Calculated properties

Formula & Space group & Functional & Remark & Result \\
\hline
C2 O6 Zr1 & P2$_1$/c & r2SCAN+rVV10 & - & volume of the conventional unit cell 219.4 Å³; number of atoms in the cell 18 \\
fergusonite LaNbO4 & C2/c & r2SCANh & - & volume of the conventional unit cell (Z = 4) 333.6 Å³ \\
Nd2 Pb1 Se8 Si2 & Cc & r2SCAN+rVV10 & - & volume of the conventional unit cell 1396 Å³; number of formula units Z 4 \\
Cd1 Hg1 S2 & Pna2$_1$ & r²SCAN & - & volume of the conventional unit cell 411.5 Å³; number of formula units Z 4 \\
In1 N3 Sc1 Y1 & P3m1 & r²SCAN & - & volume of the conventional unit cell 77.16 Å³; number of formula units Z 1; volume per atom 12.86 Å³ \\
O5 Rh1 Sr2 Zn1 & Cmc2$_1$ & r²SCAN & - & volume of the conventional unit cell 469.1 Å³; number of formula units Z 4; volume per atom 13.03 Å³ \\
Cu3 Pt4 W1 & I4/mmm & EAM (force field) & - & volume of the conventional unit cell (16 atoms) 220.4 Å³ \\
IrSiTe3 & R-3 & HSE06+D3 & - & volume of the conventional unit cell (hexagonal axes, 30 atoms) 727.2 Å³ \\
Al2 Mo1 & P4/mmm & r2SCAN+SOC & - & volume of the conventional unit cell 56.89 Å³; number of atoms in the cell 3; volume per atom 18.96 Å³ \\
Ag1 Cl8 Cu1 In2 & P$\bar{4}$ & SevenNet-l3i5 (machine-learned potential) & doubtful: it relaxed to a cell whose proportions differ from the given one's by over 8% & volume of the conventional unit cell 389.2 Å³; number of formula units Z 1 \\
B4 N4 Rb1 & P$\bar{6}$m2 & r2SCAN+rVV10 & - & volume of the conventional unit cell (Z = 1) 162.5 Å³ \\
Ni2 Pt1 Si6 & P$\bar{3}$m1 & SevenNet-l3i5 (machine-learned potential) & - & volume of the conventional unit cell 127.7 Å³; number of formula units Z 1 \\
B6 Ta1 Ti4 & Cmmm & r²SCAN & - & volume of the conventional unit cell 222.9 Å³; number of atoms in the cell 22 \\
Np1 Se4 Tl2 Y1 & P2/m & r2SCAN+rVV10 & - & volume of the conventional unit cell 234.6 Å³; number of atoms in the cell 8 \\
SrPdF6 & R-3 & PET-MAD-S 1.6+D3(BJ) (machine-learned potential) & - & volume of the conventional unit cell (hexagonal axes, 24 atoms) 353.8 Å³ \\
As1 B3 Ga2 N4 & Imm2 & rev-vdW-DF2 & - & volume of the conventional unit cell (Z = 2) 208.1 Å³ \\